[r²SCAN] fcc samarium: first-neighbor distance r(Sm–Sm) = 3.63 Å
[r²SCAN] monoclinic Sr2CdWO6: elastic stiffness constant C46 = -3.4 GPa
[r2SCAN+rVV10] BiAl(BO3)2 [R-3]: cell volume per atom = 10.1 Å3/atom
[r²SCAN] LaNiRhGaSb [P4/nmm], 121Sb Mössbauer spectrum: Sb isomer shift relative to InSb = 2.26 mm/s, Sb quadrupole coupling constant = -2.05 mm/s, Vzz at the Sb nucleus = 4.67 ×10²¹ V/m², EFG asymmetry parameter η at the Sb site = 0.00
[HSE06] PbCl2-type calcium fluoride, Li at the Ca position (Li_{Ca}): (+/0) donor level above the valence band = 0.44 eV, (+/0) donor level below the conduction band = 9.58 eV, (0/-) acceptor level above the valence band = 1.16 eV, (0/-) acceptor level below the conduction band = 8.86 eV
[r2SCAN+SOC] Ag4Hg3Sn2Se9 [P1], p-type transport (remark: The undoped crystal's own electrons and holes change the coefficient by 10 μV/K or more up to 10¹⁸ per cm³ at 600 K and up to 10¹⁹ at 900 K, and the second set's often at heavier doping and lower temperature too. Those values, of which some even have their sign reversed, hang on the gap, and on giving electrons and holes the same relaxation time. r2SCAN usually makes a gap too narrow. HSE06 gives these bands a gap of 0.95 eV): Seebeck coefficient α for a doping density of 1e+18/cm³ at 600 K = 348 uV/K, Seebeck coefficient α for a doping density of 1e+19/cm³ at 600 K = 450 uV/K, Seebeck coefficient α for a doping density of 1e+20/cm³ at 600 K = 266 uV/K, Seebeck coefficient α for a doping density of 1e+21/cm³ at 600 K = 118 uV/K
[r2SCAN+U] TiVMo2O6 [R3]: shear elastic modulus = 75.4 GPa, modulus of elasticity = 200 GPa, negative ratio of transverse to axial strain = 0.33, mass per unit volume = 5.69 g/cm3, bulk modulus = 194 GPa, universal anisotropy = 0.43
[r2SCAN+rVV10] Rb2AgPbCl6 [P21/c]: N_4d(EF) of Ag in states/(eV·Ag atom) = 0.30, N_6s(EF) of Pb in states/(eV·Pb atom) = 0.28, N_6p(EF) of Pb in states/(eV·Pb atom) = 0.031, N_3p(EF) of Cl in states/(eV·Cl atom) = 0.16
[r²SCAN] Ga8SbAs7 [F-43m]: cell volume per atom = 23.5 Å3/atom
[r2SCAN+U] Ac2NbVO6 [R-3]: formation energy = -3.25 eV/atom
[vdW-DF-C09] Na4Li4HfSnO8 [P-1]: electron band mass = 0.44 m_0
[HSE06] Ba2InO3F(102) slab [P4/nmm], terminated by O over In (out of InO), a half-occupied layer of Ba, O, O (out of InO) and F, from the bulk band edges: E_vac − E_CBM = 0.56 eV
[HSE06+D3] AuPS2 [Cm], +1.6% uniaxial strain along [001]: computed direct band gap = 1.240 eV, elastic strain energy = 0.883 meV atom⁻¹, σ_uniaxial (tensile > 0) = 0.855 GPa
[r2SCAN+rVV10] BrCl (bromine monochloride) [Cmcm]: size of the Cl NMR quadrupolar coupling CQ = 51.3 MHz, highest zero-field quadrupole resonance frequency of the Cl nuclei = 27.0 MHz
[r²SCAN] Sr2Rh3O8 [C2/m]: splitting between the top valence band and the next same-spin band = 0.06 eV
[r²SCAN] hexagonal lanthanum oxide [P-3m1], Zr–Sr complex (Zr_{La}–Sr_{La}): relative energy of the most stable configuration found at 5.45 Å separation (q = 0, closest pair set to zero) = 0.06 eV, relative energy of the most stable configuration found at 5.51 Å separation (q = 0, closest pair set to zero) = 0.03 eV
[HSE06] HfZrO4 (HZO) [Pc], Sc–Mg complex (Sc_{Hf}–Mg_{Hf}), ordered arrangement of the alloy atoms: magnetic moment (q = -1) = 0 μB, magnetic moment (q = -3) = 0 μB
[r²SCAN] Hf3ZrZn2 [P4/mmm]: DOS at the Fermi level (SOC included) = 0.70 per eV per atom, cohesive energy Ec including the spin-orbit interaction = 4.58 eV/atom
[r2SCAN+rVV10] HgAl2Cl8 [C2/c]: mean Hg Bader volume = 20.1 Å³, mean Al Bader volume = 4.6 Å³, mean Cl Bader volume = 32.4 Å³
[r²SCAN] NiAs-type chromium monotelluride(10-10) slab [P6_3/mmc], terminated by Te over 2 Cr: Cr magnetic moment (topmost sites, within atomic spheres) = 3.86 μB
[HSE06] Ruddlesden–Popper BaLa2In2O7, antisite La on the Ba sublattice (La_{Ba}): (+/0) donor level above the valence band = 4.07 eV, (+/0) donor level below the conduction band = 0.01 eV
[r²SCAN] TiV12Al3 [Pmmm]: logarithmic derivative of the magnetic moment with respect to volume = 9.40
[r2SCAN+rVV10] TcClF3 [Cmmm]: formation energy relative to the convex hull = 96 meV atom⁻¹, E_coh per atom = 4.08 eV/atom, mass per unit volume = 3.92 g/cm3
[r2SCAN+U+rVV10] NaMnSn2Cl8 [P2/m]: unscreened plasma frequency = 1.41 eV, Fermi velocity vF (rms) = 2.68 ×10⁵ m/s, ρ0 × λ = 71.2 ×10⁻¹⁶ Ω m², smallest intraband plasma frequency = 0.23 eV, highest plasma frequency ωp in any direction = 2.20 eV, resistivity scaling figure of merit ρλ for the best axis = 30.2 ×10⁻¹⁶ Ω m²
[r2SCAN+U+rVV10] MnHfCl6 [R-3]: absolute local spin moment on Mn including SOC = 4.49 μB
[r2SCAN with HSE06's shift] amorphous As39Ge19S42 (remark: a learned potential made the glass; this method failed a lab check: Tauc gap, between like materials): computed optical band gap (Tauc) = 1.447 eV
[r²SCAN] Zr3AgN [Cmcm]: bulk resistivity times mean free path along the axis where the product is largest = 21.5 ×10⁻¹⁶ Ω m²
[HSE06+SOC] Ba2YAg5S6 [C2/m], holes: Seebeck coefficient α for a doping density of 1e+18/cm³ at 300 K = 490 uV/K, Seebeck coefficient α for a doping density of 1e+19/cm³ at 300 K = 295 uV/K, Seebeck coefficient α for a doping density of 1e+20/cm³ at 300 K = 124 uV/K, Seebeck coefficient α for a doping density of 1e+21/cm³ at 300 K = 43 uV/K
[r²SCAN] Ba2Au3ZnGa4 [P-4m2]: mean Ba Bader volume = 25.6 Å³, mean Au Bader volume = 27.5 Å³, mean Zn Bader volume = 19.0 Å³, mean Ga Bader volume = 18.4 Å³
[r²SCAN] La12ScCo7 [R-3]: N_5d(EF) of La in states/(eV·La atom) = 0.88, N_4f(EF) of La in states/(eV·La atom) = 0.086, N_3d(EF) of Sc in states/(eV·Sc atom) = 0.51, N_3d(EF) of Co in states/(eV·Co atom) = 0.39
[r2SCAN+rVV10] RuHBr4 [C2/c]: Vzz at the Ru nucleus = -17.3 ×10²¹ V/m², EFG asymmetry parameter η at the Ru site = 0.04, size of the Ru NMR quadrupolar coupling CQ = 192 MHz, highest zero-field quadrupole resonance frequency of the Ru nuclei = 57.6 MHz, Vzz at the H nucleus = 0.44 ×10²¹ V/m², EFG asymmetry parameter η at the H site = 0.04
[r2SCAN+U+rVV10] KMnAsCl6 [P312]: formation energy = -1.37 eV/atom